[revTPSS] AlGaCu2O4 in P-3m1, (0001)-plane biaxial strain: +0.8% (remark: doubtful): reciprocal of the direction-averaged inverse hole effective mass = 4.661 m_e
[HSE06 hybrid DFT] zinc-blende SiGe in F-43m, P on Si's site next to a vacancy of Si, an ordered alloy (remark: P_Si–v_Si(-3) can rearrange into a lower defect; P_Si–v_Si can rearrange into a lower defect; P_Si(+1) can rearrange into a lower defect): Eb for EF at the CBM (positive if bound) = 1.08 eV
[DFT (PBEsol)] ZnAgSr3 in P21/m, (10-1) surface: workfunction = 2.80 eV
[r2SCAN meta-GGA] CoMnGe in Pnma, Zr at infinite dilution (remark: it replaces Mn): dissolution energy at saturation = 0.74 eV, volume change = 9.6 Å³ per solute atom
[DD-r2SCANH with spin-orbit coupling] Cu3POSe3 in Cm: calculated VBM–CBM gap = 1.21 eV
[r2SCAN+rVV10] monoclinic TaON(100)/cubic MgS(100) interface: work of separation W_sep = 1.28 J/m², closest atomic contact across the interface = 1.97 angstrom, interface dipole = 1.66 eV
[r2SCAN meta-GGA] AgPd2Ba in R-3m: reflectivity for light of wavelength 450 nm = 43 %, reflectivity for light of wavelength 550 nm = 40 %, reflectivity for light of wavelength 633 nm = 48 %, reflectivity for light of wavelength 650 nm = 49 %
[r2SCAN+D3(BJ)] beta-As2Te3 in R-3m, -0.8% biaxial strain in the (0001) plane: lowest optical-branch frequency at the BZ center (negative for an imaginary mode) = 30.98 cm-1
[r2SCAN meta-GGA] InHgSr3 in Cmcm: product of resistivity and electron mean free path along the least favourable axis = 33.1 ×10⁻¹⁶ Ω m²
[r2SCAN meta-GGA] Sn3Rh2Ba3 in Cmcm, 119Sn Mössbauer effect: average isomer shift relative to CaSnO3 or SnO2 = 1.96 mm/s
[r2SCAN meta-GGA] potassium orthogermanate (K4GeO4) in P-1: calculated VBM–CBM gap = 3.51 eV
[r2SCAN+rVV10] NbTa3 in Fm-3m: bulk modulus = 200 GPa
[r2SCAN meta-GGA] TlBa2CuHgO5 in I4mm: largest local moment = 0.60 μ_B, saturation magnetization = 0.00 T, abs((N_↑ − N_↓)/(N_↑ + N_↓)) at EF = 0.00 %
[r2SCAN meta-GGA] Ir2CaSr in Amm2: electronic DOS at the Fermi energy = 0.44 per eV per atom
[r2SCAN meta-GGA] VAg2TlS4 in I-42m: mean atoms-in-molecules (AIM) charge on Tl = 0.69 e, mean atoms-in-molecules (AIM) charge on Ag = 0.50 e, mean atoms-in-molecules (AIM) charge on V = 1.61 e, mean atoms-in-molecules (AIM) charge on S = -0.82 e
[r2SCAN+rVV10] Tl2NdTbS4 in P2/m: me* along a = 0.52 m_e, effective electron mass in the b direction = 0.88 m_e, conduction-band effective mass normal to the (001) plane = 6.0 m_e
[r2SCAN+rVV10 with HSE06 band edges] defect chalcopyrite Al2CdTe4, aluminum self-interstitial, at the defect's most favorable μ limit (remark: further charges may be stable): formation energy ΔEf with the Fermi level at the center of the bandgap = 2.05 eV
[r2SCAN+rVV10] C14H14O2S2 in C2/c: ΔE_hull = 178 meV atom⁻¹, cohesive energy Ec = 4.89 eV/atom, D_calc = 1.51 g/cc
[r2SCAN+U] A-site-ordered Mn2NdBaO6: C_abs/V of a small sphere in water (400–700 nm) = 14 μm²/μm³, C_abs/V of a small sphere in water (700–1350 nm) = 23 μm²/μm³
[r2SCAN meta-GGA] Ga6AgCa in P4/mmm: D_calc = 5.98 g/cc
[r2SCAN+rVV10] orthorhombic Si2N2O(110)/orthorhombic InGaN2(010) [wurtzite (10-10)] interface: work of separation W_sep = 1.87 J/m², closest atomic contact across the interface = 1.75 angstrom, interface dipole = 0.65 eV
[r2SCAN+U] Rb2CrF6 in Fm-3m: magnetization M = 0.22 μB per atom
[r2SCAN meta-GGA] In2Rh3Ba in P6/mmm: product of resistivity and electron mean free path along the least favourable axis = 25.8 ×10⁻¹⁶ Ω m²
[r2SCAN+rVV10] tetragonal AgInS2(101)/cubic RbH(110) interface: work of separation W_sep = 0.71 J/m², closest atomic contact across the interface = 1.71 angstrom, interface dipole = 1.95 eV
[r2SCAN+rVV10] AgTlSnCl5F in P1: lowest optical-branch frequency at the BZ center (negative for an imaginary mode) = 30.24 cm-1
[LAK] Cd3MgS4 in P-43m: cell volume per atom = 25.5 Å^3/atom
[OFR2] GaCdSc in P-6m2, fixed ScAgGa cell: average DOS within approximately ±0.2 eV of the Fermi level = 0.616 states/eV per atom, ⟨vF⟩ = 4.841 10⁵ m/s
[r2SCAN meta-GGA] MgNaSbO4 in Pbcn: bulk modulus = 118 GPa
[r2SCAN meta-GGA] La8SiBi5 in I-4, neutral oxygen interstitial defect, supercell size: 28 atoms, reference: pure elements: ΔEf = -4.95 eV
[r2SCAN meta-GGA] Mg3CoPd2Sn3 in P-62m: electronic DOS at the Fermi energy = 0.32 per eV per atom
[r2SCAN+rVV10] orthorhombic CuSbS2(001)/orthorhombic SiS2(010) interface: work of separation W_sep = 0.23 J/m², closest atomic contact across the interface = 2.48 angstrom, interface dipole = 0.39 eV
[r2SCAN meta-GGA] PtNa2C2 in P-3m1: ΔE_hull = 0.0 meV atom⁻¹, cohesive energy Ec = 4.75 eV/atom, D_calc = 4.87 g/cc, formation energy with SOC = -0.115 eV/atom